compound & symmetry & system & theory & remark & result & lab value \\
\hline
MgZr5Ru6 & Immm & - & r²SCAN & - & mean imaginary part of the interband dielectric function from 800 to 2500 nm 21 & - \\
Fr2RbPuCl6 & Fm-3m & - & r2SCAN+rVV10 & - & E_above_hull 30 meV atom⁻¹; mass density 4.33 g cm⁻³; ΔH_f (incl. SOC) -2.370 eV per atom & - \\
La2AgC2 & C2/c & - & r²SCAN & - & La 5d partial density of states at the Fermi level per eV per La atom 0.78; La 4f partial density of states at the Fermi level per eV per La atom 0.097; Ag 4d partial density of states at the Fermi level per eV per Ag atom 0.028; C 2p partial density of states at the Fermi level per eV per C atom 0.26 & - \\
RhPdGa & I4mm & - & PET-OMAD-S (machine-learned potential) & - & V/N 13.9 A^3/atom & - \\
Li2Ti6O13 & C2/m & Er on Li's site & r2SCAN with HSE06 band edges & further charges may be stable & zero-phonon transition energy for hole capture by the q = +1 defect 3.94 eV; relaxation energy E_rel (hole capture, initial charge +1) 0.75 eV; mean phonon energy ħω for hole capture at q = +1 83 meV; lower bound on the HR factor for hole capture at charge +1 9.1; classical NMP hole-capture barrier (initial charge state +1) 3.40 eV; PL band maximum ħω_max for radiative capture of a VBM hole in charge state +1 3.19 eV & - \\
Ta6CoB2(10-10) surface & P-62m & non-spin-polarized & r²SCAN & - & E_surf 2.66 J/m^2 & - \\
MgRh2Sn & Fm-3m & (331) surface & r²SCAN & - & E_surf 1.55 J/m^2 & - \\
CuCrS2 & P3m1 & - & r2SCAN+rVV10 & - & net magnetic moment μ 0.00 μB per atom & - \\
ErTi2Ga4 & I4/mmm & - & r²SCAN & - & first moment of the normalized erbium partial phonon density of states 100 1/cm; first moment of the normalized titanium partial phonon density of states 217 1/cm; first moment of the normalized gallium partial phonon density of states 149 1/cm & - \\
Zr5In6 & Immm & - & r²SCAN & - & interband contribution to ε_2 at 3 eV 14; interband contribution to ε_2 at 5 eV 10 & - \\
Sn3Se4 & Pbam & on the lattice of Pb3Se4 & GGA-PBEsol & - & lowest zone-center optical phonon frequency (negative if imaginary) 22.93 1/cm & - \\
K2NaOI & P4/mmm & - & HSE & - & theoretical energy gap 2.58 eV & - \\
Mg3CdCu2 & P4/mmm & - & PET-OMAD-S (machine-learned potential) & - & lowest zone-center optical phonon frequency (negative if imaginary) 77.94 1/cm & - \\
Sc3MgIn & Cmcm & - & r²SCAN & - & bulk modulus B_0 62 GPa & - \\
Zr15VO32 & P1 & - & r2SCAN+U and HSE06 & signs depend on the cell's orientation & piezoelectric constant d11 -0.4 pC/N; piezoelectric constant d12 0.0 pC/N; piezoelectric constant d13 -0.3 pC/N; piezoelectric constant d14 -1.5 pC/N; piezoelectric constant d15 1.8 pC/N; piezoelectric constant d16 -2.1 pC/N & - \\
Ba2ZnTeO6(01-12) surface & R-3m & Ba termination above O & r²SCAN & - & mean of the two principal surface stresses (tension positive) 0.8 N/m & - \\
Ti4IrCu & P4/mmm & - & HSE & - & elastic stiffness coefficient c33 190.1 GPa; elastic stiffness coefficient c44 99.82 GPa; Hill-averaged Poisson ratio 0.281; isotropic aggregate V_P 5.769 km s⁻¹; isotropic aggregate V_S 3.183 km s⁻¹; elastic Debye temperature θ_D 425.1 K & - \\
Nb5Pt3 & Cmmm & - & r²SCAN & - & CIE L* 82; color coordinate a* 0.00; b* value 3; CIELAB chroma C* 3 & - \\
Ta3Ru4Cu & Pmmm & - & rev-vdW-DF2 & - & density of states within about 0.2 eV of the Fermi energy 0.340 states/eV per atom & - \\
Ba8Sn2Ge & C2/m & - & r²SCAN & - & V/N 45.5 A^3/atom & - \\
Zr0.36Hf0.34La0.3O1.85 glass & - & - & r2SCAN+rVV10 & a learned potential made the glass & ρ 6.941 g cm⁻³; Young's modulus 116.280 GPa; mean cationic coordination number ⟨CN⟩ 6.510; mean nearest-neighbour bond distance 2.246 Å; per-atom formation energy -3.718 eV per atom & - \\
NdGaO3 & Pnma & - & r²SCAN & 4f levels left out & E_above_hull 0.0 meV atom⁻¹; mass density 7.52 g cm⁻³ & density = 7.57 g/cm³ (orthorhombic, single crystal) \\
Sr2Sc2Bi2S & I4/mmm & neutral V_S center, 35-atom supercell & HISS & - & density of states within about 0.4 eV of the Fermi energy 0.718 states/eV per atom & - \\
Ba2Ag3US6 & C2/m & - & r2SCAN+rVV10 & - & Ba-site V_zz -8.22 ×10²¹ V/m²; Ba-site field-gradient asymmetry parameter 0.45; magnitude of C_Q(Ba) 46.9 MHz; highest pure quadrupole resonance frequency of barium 24.2 MHz & - \\
TaCo2Al & Fm-3m & -1% equibiaxial strain in (001) & GGA-PBEsol & - & mass density 10.64 g cm⁻³; mean nearest-neighbour distance 2.547 Å; smallest first-neighbour distance of cobalt 2.547 Å; maximum first-shell Co–neighbour separation r_max 2.547 Å; out-of-plane strain ε_⊥ for the (001) orientation 1.099 % & - \\
Ti4Mo2Al3 & C2/m & - & r²SCAN & - & average Bader volume of Ti 12.2 Å³; average Bader volume of Mo 23.4 Å³; average Bader volume of Al 16.0 Å³ & - \\
Ti4Nb2C3As3 & C2/c & - & r²SCAN & - & shortest Ti–C bond length 2.16 Å; shortest Nb–C bond length 2.19 Å; shortest Ti–As bond length 2.59 Å & - \\
PtIrO4 & P2/m & - & r²SCAN & - & bulk modulus B_0 244 GPa & - \\
WMo5Al2 & P-4m2 & (101) surface, ending in half a plane of Al over WMo & r²SCAN & - & work function Φ 4.51 eV & - \\
Zn2Ti3O8 & P4332 & Nb_Ti center & r2SCAN with HSE06 band edges & further charges may be stable & zero-phonon transition energy for hole capture by the q = 0 defect 4.04 eV; relaxation energy E_rel (hole capture, initial charge 0) 0.76 eV; mean phonon energy ħω for hole capture at q = 0 79 meV; lower bound on the HR factor for hole capture at charge 0 9.6; classical NMP hole-capture barrier (initial charge state 0) 3.52 eV; PL band maximum ħω_max for radiative capture of a VBM hole in charge state 0 3.27 eV & - \\
Sc2VPO8 & I-4m2 & at p = 3 GPa & HSE & - & electron band mass 1.49 mₑ & - \\
Ba2Au7Sn & P-4m2 & - & r²SCAN & - & Ba 5d partial density of states at the Fermi level per eV per Ba atom 0.38; Au 5d partial density of states at the Fermi level per eV per Au atom 0.090; Sn 5s partial density of states at the Fermi level per eV per Sn atom 0.039; Sn 5p partial density of states at the Fermi level per eV per Sn atom 1.01 & - \\